r²SCAN + spin-orbit coupling predicts that CuNbO$_{3}$ [P2$_{1}$/c] (remark: The undoped crystal's own electrons and holes change the coefficient by 10 μV/K or more up to 10¹⁸ per cm³ at 600 K and up to 10²⁰ at 900 K, and the second set's often at heavier doping and lower temperature too. Those values, of which some even have their sign reversed, hang on the gap, and on giving electrons and holes the same relaxation time. r2SCAN usually makes a gap too narrow. HSE06 gives these bands a gap of 1.80 eV) has an undoped electrical conductivity over relaxation time along the best-conducting direction at 600 K of 0.0071 ×10¹⁸ per Ω m s, an undoped electrical conductivity over relaxation time along the best-conducting direction at 900 K of 0.18 ×10¹⁸ per Ω m s, an undoped electrical conductivity over relaxation time along the second principal axis at 600 K of 0.0070 ×10¹⁸ per Ω m s, an undoped electrical conductivity over relaxation time along the second principal axis at 900 K of 0.17 ×10¹⁸ per Ω m s, a smallest eigenvalue of the σ/τ tensor at zero doping and 600 K of 0.0027 ×10¹⁸ per Ω m s and a smallest eigenvalue of the σ/τ tensor at zero doping and 900 K of 0.085 ×10¹⁸ per Ω m s. r²SCAN + spin-orbit coupling predicts that TlErSe$_{2}$ [R$\bar{3}$m] has an electrical conductivity per relaxation time σ/τ of the undoped material at 900 K of 0.0032 ×10¹⁸ per Ω m s. r²SCAN + spin-orbit coupling predicts that TaMnCoAl [F-43m] (remark: The undoped crystal's own electrons and holes change the coefficient by 10 μV/K or more up to 10¹⁹ per cm³ at 600 K and up to 10²⁰ at 900 K, and the second set's often at heavier doping and lower temperature too. Those values hang on the gap, and on giving electrons and holes the same relaxation time. HSE06 gives these bands a gap of 1.33 eV) has an electrical conductivity per relaxation time σ/τ of the undoped material at room temperature of 0.00093 ×10¹⁸ per Ω m s, an electrical conductivity per relaxation time σ/τ of the undoped material at 600 K of 0.23 ×10¹⁸ per Ω m s and an electrical conductivity per relaxation time σ/τ of the undoped material at 900 K of 2.0 ×10¹⁸ per Ω m s. r²SCAN + spin-orbit coupling gives Pd$_{3}$Bi$_{2}$Se$_{2}$ [C2/m] (remark: The undoped crystal's own electrons and holes change the coefficient by 10 μV/K or more up to 10²¹ per cm³ at 300 K, up to 10²¹ at 600 K and up to 10²¹ at 900 K, and the second set's often at heavier doping and lower temperature too. Those values, of which some even have their sign reversed, hang on the overlap, and on giving electrons and holes the same relaxation time. r2SCAN can close a real gap. HSE06 gives these bands no gap) an electrical conductivity per relaxation time σ/τ of the undoped material at room temperature of 160 ×10¹⁸ per Ω m s, an electrical conductivity per relaxation time σ/τ of the undoped material at 600 K of 160 ×10¹⁸ per Ω m s and an electrical conductivity per relaxation time σ/τ of the undoped material at 900 K of 160 ×10¹⁸ per Ω m s. r²SCAN + spin-orbit coupling predicts that Bi$_{2}$MoO$_{6}$ [Cmce] (remark: The undoped crystal's own electrons and holes change the coefficient by 10 μV/K or more up to 10¹⁹ per cm³ at 600 K and up to 10²⁰ at 900 K, and the second set's often at heavier doping and lower temperature too. Those values, of which some even have their sign reversed, hang on the gap, and on giving electrons and holes the same relaxation time. r2SCAN usually makes a gap too narrow) has a ratio of a-axis electrical conductivity to relaxation time at room temperature without doping of 0.0013 ×10¹⁸ per Ω m s, a ratio of a-axis electrical conductivity to relaxation time at 600 K without doping of 0.35 ×10¹⁸ per Ω m s, a ratio of a-axis electrical conductivity to relaxation time at 900 K without doping of 2.6 ×10¹⁸ per Ω m s, an intrinsic σ/τ along b at room temperature of 0.00014 ×10¹⁸ per Ω m s, an intrinsic σ/τ along b at 600 K of 0.025 ×10¹⁸ per Ω m s and an intrinsic σ/τ along b at 900 K of 0.14 ×10¹⁸ per Ω m s. HSE06 + spin-orbit coupling predicts that La$_{2}$AgP$_{2}$O [C2/m] has an electrical conductivity per relaxation time σ/τ of the undoped material at room temperature of 4.4e-05 ×10¹⁸ per Ω m s, an electrical conductivity per relaxation time σ/τ of the undoped material at 600 K of 0.028 ×10¹⁸ per Ω m s and an electrical conductivity per relaxation time σ/τ of the undoped material at 900 K of 0.29 ×10¹⁸ per Ω m s. HSE06 + spin-orbit coupling gives delafossite silver indium oxide a ratio of a-axis electrical conductivity to relaxation time at 900 K without doping of 0.00068 ×10¹⁸ per Ω m s and a σ$_{c}$/τ (undoped, 900 K) of 0.00081 ×10¹⁸ per Ω m s. r²SCAN + spin-orbit coupling gives Ga$_{8}$SbAs$_{7}$ [F$\bar{4}$3m] (remark: The undoped crystal's own electrons and holes change the coefficient by 10 μV/K or more up to 10¹⁸ per cm³ at 600 K and up to 10¹⁹ at 900 K, and the second set's often at heavier doping and lower temperature too. Those values, of which some even have their sign reversed, hang on the gap, and on giving electrons and holes the same relaxation time. r2SCAN usually makes a gap too narrow. HSE06 gives these bands a gap of 0.83 eV) an electrical conductivity per relaxation time σ/τ of the undoped material at room temperature of 0.00033 ×10¹⁸ per Ω m s, an electrical conductivity per relaxation time σ/τ of the undoped material at 600 K of 0.048 ×10¹⁸ per Ω m s and an electrical conductivity per relaxation time σ/τ of the undoped material at 900 K of 0.31 ×10¹⁸ per Ω m s. r²SCAN + spin-orbit coupling gives Mg2HfZrN4 [P2/m] an electrical conductivity per relaxation time σ/τ of the undoped material at 900 K of 0.0016 ×10¹⁸ per Ω m s. HSE06 + spin-orbit coupling gives Cd$_{2}$Ge$_{2}$AsP$_{3}$ [C2] an undoped electrical conductivity over relaxation time along the best-conducting direction at 900 K of 0.00094 ×10¹⁸ per Ω m s, an undoped electrical conductivity over relaxation time along the second principal axis at 900 K of 0.00082 ×10¹⁸ per Ω m s and a smallest eigenvalue of the σ/τ tensor at zero doping and 900 K of 0.00079 ×10¹⁸ per Ω m s. r²SCAN + spin-orbit coupling predicts that Mg$_{2}$ZnCrN$_{4}$ [I$\bar{4}$2m] (remark: The undoped crystal's own electrons and holes change the coefficient by 10 μV/K or more up to 10¹⁹ per cm³ at 900 K, and the second set's often at heavier doping and lower temperature too. Those values hang on the gap, and on giving electrons and holes the same relaxation time. r2SCAN usually makes a gap too narrow. HSE06 gives these bands a gap of 1.91 eV) has a ratio of a-axis electrical conductivity to relaxation time at 600 K without doping of 0.00066 ×10¹⁸ per Ω m s, a ratio of a-axis electrical conductivity to relaxation time at 900 K without doping of 0.036 ×10¹⁸ per Ω m s, a σ$_{c}$/τ (undoped, 600 K) of 8.4e-05 ×10¹⁸ per Ω m s and a σ$_{c}$/τ (undoped, 900 K) of 0.0036 ×10¹⁸ per Ω m s. HSE06 + spin-orbit coupling gives CaAl2Si2-type BaMg$_{2}$As$_{2}$ [P$\bar{3}$m1] a ratio of a-axis electrical conductivity to relaxation time at 900 K without doping of 0.00082 ×10¹⁸ per Ω m s and a σ$_{c}$/τ (undoped, 900 K) of 0.00031 ×10¹⁸ per Ω m s. HSE06 + spin-orbit coupling predicts that AgCdInSe$_{3}$ [Cm] has an undoped electrical conductivity over relaxation time along the best-conducting direction at 600 K of 0.0062 ×10¹⁸ per Ω m s, an undoped electrical conductivity over relaxation time along the best-conducting direction at 900 K of 0.11 ×10¹⁸ per Ω m s, an undoped electrical conductivity over relaxation time along the second principal axis at 600 K of 0.0042 ×10¹⁸ per Ω m s, an undoped electrical conductivity over relaxation time along the second principal axis at 900 K of 0.073 ×10¹⁸ per Ω m s, a smallest eigenvalue of the σ/τ tensor at zero doping and 600 K of 0.0037 ×10¹⁸ per Ω m s and a smallest eigenvalue of the σ/τ tensor at zero doping and 900 K of 0.064 ×10¹⁸ per Ω m s. HSE06 + spin-orbit coupling gives Bi$_{3}$ScS$_{6}$ [R$\bar{3}$] a ratio of a-axis electrical conductivity to relaxation time at 900 K without doping of 0.00019 ×10¹⁸ per Ω m s and a σ$_{c}$/τ (undoped, 900 K) of 0.00016 ×10¹⁸ per Ω m s.